Simulation summary

We ran rVV10 on RuNiCuGa (F-43m) and found that its cell volume (16 atoms) is 208.1 Å³ and its volume per atom is 13.00 Å³.
We ran GGA-PBE on Zn5S2Se2Te (I-4m2) and found that its unit cell volume is 465.4 Å³ and its number of formula units Z is 2.
When BaVP (P4/nmm, no. 129) is calculated with r²SCAN+rVV10, the unit cell volume is 160.2 Å³, the number of formula units Z is 2 and the volume per atom is 26.70 Å³.
When BiFe<sub>2</sub>OsO<sub>8</sub> (Cmmm, no. 65) is calculated with r²SCAN+U, the volume of the unit cell (24 atoms) is 275.5 Å³.
We ran r²SCAN+rVV10 on SrTeV<sub>2</sub>O<sub>8</sub> (C2/m, no. 12) and found that its volume of the unit cell (Z = 2) is 364.2 Å³ and its volume per atom is 15.17 Å³.
We ran HSE06 hybrid DFT on SnGeSi (P3m1) and found that its cell volume is 154.0 Å³, its number of formula units Z is 2 and its volume per atom is 25.67 Å³.
We ran MACE-MPA-0 (machine-learned potential) on ordered Cs<sub>0.5</sub>Li<sub>0.5</sub>NbSe<sub>3</sub> (R32, no. 155) and found that its unit cell volume (hexagonal axes) is 778.4 Å³, its number of atoms in the cell is 30 and its volume per atom is 25.95 Å³.
When BaPt<sub>2</sub>Cd<sub>4</sub> (P4<sub>2</sub>/mnm, no. 136) is calculated with r2SCAN meta-GGA, the unit cell volume (14 atoms) is 317.5 Å³.
We ran GGA-PBEsol on IrPtSi<sub>2</sub> (Pmn2<sub>1</sub>, no. 31) and found that its volume of the unit cell (8 atoms) is 115.4 Å³.
We ran r2SCAN meta-GGA on CaZnGeSe<sub>3</sub> (P-6, no. 174) and found that its volume of the conventional unit cell (6 atoms) is 148.0 Å³ and its volume per atom is 24.67 Å³.
When CaLaIrCu (Amm2, no. 38) is calculated with AM05, the conventional cell volume (8 atoms) is 182.5 Å³ and the volume per atom is 22.81 Å³.
We ran r2SCAN meta-GGA on TiMoCo (P3m1, no. 156) and found that its cell volume V (3 atoms) is 43.49 Å³.